K2LiVO4 (C2/m), at 300 K | DFT-r2SCAN | phonon thermal conductivity κ_ph in grains of size 100 nm: 1.1 W/(m·K) | volumetric heat capacity at constant volume: 2.16 MJ/(m³ K)
PtSnS (No. 29), (010) face, top layer S, then Pt | DFT-r2SCAN | vertical relaxation of surface sulfur (negative towards the centre of the slab): -0.06 Å
Sc3Sn7 (No. 65) | r²SCAN, from the optical spectrum | plasma frequency of the Drude term: 4.15 eV
PdZn15 (No. 187) | DFT-r2SCAN (remark: metallic, and in good metals electrons carry most of the heat) | K/G: 2.16 | longitudinal speed of sound: 4.58 km/s | transverse speed of sound: 2.45 km/s | Debye-averaged speed of sound: 2.74 km/s | characteristic Debye temperature Θ: 338 K | minimum lattice contribution to the thermal conductivity: 0.91 W/(m·K)
Ga2CrS4 (No. 2) | r²SCAN+rVV10 | effective electron mass at 26° to the b* axis: 0.24 m0 | electron effective mass at 23° from the a axis: 0.43 m0 | conduction-band effective mass at 7° from the normal to the (001) plane: 0.89 m0
RbBr3 (P-1) | PET-OMAD-S (machine-learned potential) | lowest q = 0 optical phonon frequency ν_opt (minus sign if imaginary): 21.43 cm⁻¹
Hf3TaC (No. 221) | DFT-r2SCAN (remark: without LO-TO splitting) | highest-frequency Γ mode without LO–TO splitting: 541 cm⁻¹
CsOsF6 (No. 166) | MACE-MPA-0+D3(BJ) (machine-learned potential) (remark: without LO-TO splitting) | highest-frequency Γ mode without LO–TO splitting: 644 cm⁻¹
WMo3Te2Se2S4 (P3m1) | DFT-HSE06 | calculated band gap E_g: 0.00 eV
Sr2SiO4 (No. 139) | r²SCAN+D3(BJ) | lowest q = 0 optical phonon frequency ν_opt (minus sign if imaginary): 151.7 cm⁻¹ | mean high-frequency relative permittivity: 3.542 | direction-averaged n(0): 1.882 | refractive index difference n_e − n_o: -0.011 [experiment: Sr2SiO4 (phase not stated): refractive index 1.7275 (at 589 nm, least principal value)]
Al2O3 (No. 15) | r²SCAN shifted to the HSE06 gap | optical absorption edge at 1 μm⁻¹ (direct transitions only): 6.69 eV | calculated optical absorption onset relative to E_g: 0.15 eV | optical absorption edge at 10 μm⁻¹ (direct transitions only): 8.15 eV | absorption coefficient at 589 nm from direct transitions: 0.00 per μm | limiting efficiency of a 0.5-micrometre-thick solar cell based on the direct absorption spectrum: 0.0 %
Si31C33 (No. 215) | DFT-HSE06 | density: 3.25 g/cm3 | formation energy with respect to competing phases: 51 meV/atom
PdV on amorphous Al2O3 | r²SCAN with HSE06 band edges (remark: a learned potential made the glass; doubtful) | p-type Schottky barrier: 4.01 eV
CaCoGa (No. 129) | r²SCAN with spin–orbit coupling | m_L(Co) with spins along the c direction: 0.058 Bohr magnetons | Co orbital moment for magnetization along the a axis: 0.071 Bohr magnetons
PdSiS4 (No. 2) | HSE06+D3(BJ) | calculated band gap E_g: 1.09 eV
KS3 (No. 14) | r²SCAN+rVV10 | elastic constant C11: 39.6 GPa | elastic constant C12: 3.6 GPa | elastic constant C13: 7.0 GPa | elastic constant C22: 28.4 GPa | elastic constant C23: 10.3 GPa | elastic constant C33: 21.2 GPa
Co2Pt3 (No. 139) | DFT-r2SCAN | average interband ε₂ between 800 and 2500 nm: 47
MgTeO3 (Pnma) | DFT-r2SCAN | K/G: 1.48 | longitudinal speed of sound: 5.71 km/s | transverse speed of sound: 3.40 km/s | Debye-averaged speed of sound: 3.77 km/s | characteristic Debye temperature Θ: 488 K | minimum lattice contribution to the thermal conductivity: 1.3 W/(m·K)
V5CrRu2 (I4/mmm) | DFT-r2SCAN | V_zz(Cr): 2.61 ×10²¹ V/m² | asymmetry parameter of the electric field gradient at Cr: 0.00 | magnitude of e²qQ/h at the Cr site: 9.46 MHz | frequency of the uppermost Cr NQR line: 4.73 MHz | V_zz(Ru): -2.74 ×10²¹ V/m² | asymmetry parameter of the electric field gradient at Ru: 0.00
CsLiMgS2 (No. 119), (100) face, film 6.2 angstroms in thickness | DFT-r2SCAN | calculated band gap E_g: 2.09 eV
AgF2 (Pna21) | DFT-r2SCAN | net magnetization: 0.00 Bohr magnetons per atom
Ba3SiS5 (No. 62) | r²SCAN and r²SCAN+rVV10 | optical permittivity ε_opt: 4.79 | ε_ion: 7.56 | index of refraction: 2.19 | optical anisotropy Δn: 0.026 | reflectivity below the band gap: 0.139 | electronic polarizability: 32.2 Å³ per formula unit
HfNi4As2 (P42/mnm) | DFT-r2SCAN | shear modulus: 64.5 GPa | modulus of elasticity in tension: 174 GPa | Poisson coefficient: 0.35 | density: 10.3 g/cm3 | K: 190 GPa | Ranganathan–Ostoja-Starzewski anisotropy index: 0.16
CuPSe3 (P42/mnm) | DFT-r2SCAN | distance to the convex hull: 8 meV/atom | cohesive energy: 3.11 eV per atom | density: 4.47 g/cm3
HfMnGe (No. 189) | optB88-vdW (remark: doubtful: it includes the strain energy of another functional's geometry) | formation energy: -0.48 eV per atom
La5Bi4As (No. 139) | r²SCAN+rVV10 | plasma energy: 0.90 eV | Fermi velocity v_F (rms): 3.68 ×10⁵ m/s | λ × ρ_0: 247 ×10⁻¹⁶ Ω m² | ω_p,min: 0.84 eV | largest principal plasma frequency: 0.99 eV | best-axis ρλ: 227 ×10⁻¹⁶ Ω m²
AgAlSe2 (No. 115) | r²SCAN and r²SCAN+rVV10 (remark: signs depend on the cell's orientation) | Pockels tensor component r51: 1.03 pm/V | Pockels tensor component r13: 0.37 pm/V
Ca3MgTe4 (P4/mmm) | r²SCAN+rVV10 | formation energy: -1.67 eV per atom
BiCuO(AsO4) (No. 2) | DFT-r2SCAN | elastic constant C44: 36.5 GPa | elastic constant C55: 35.3 GPa | elastic constant C66: 37.3 GPa | elastic constant C14: 5.9 GPa | elastic constant C15: 8.6 GPa | elastic constant C16: -7.9 GPa
LaNiZnAl (No. 160) | DFT-r2SCAN | absorption cross section per unit volume of a small sphere in water from 400 to 700 nm: 22 μm²/μm³ | absorption cross section per unit volume of a small sphere in water from 700 to 1350 nm: 5.5 μm²/μm³
BaTi10O20 (No. 2) | r²SCAN+U shifted to the HSE06 gap | calculated optical absorption onset relative to E_g: 0.09 eV | optical absorption edge at 10 μm⁻¹ (direct transitions only): 1.50 eV | limiting efficiency of a 0.5-micrometre-thick solar cell based on the direct absorption spectrum: 29.0 %
RbK2MnCl6 (No. 14) | r²SCAN+U+rVV10 | mean Bader atomic volume of rubidium: 27.8 Å^3 | mean Bader atomic volume of potassium: 21.4 Å^3 | mean Bader atomic volume of manganese: 9.6 Å^3 | mean Bader atomic volume of chlorine: 33.6 Å^3